Within r2SCAN+rVV10, TaO2I (Cm, No. 8) is found to have a volume of the conventional unit cell of 318.1 Å³ and a number of formula units Z of 4.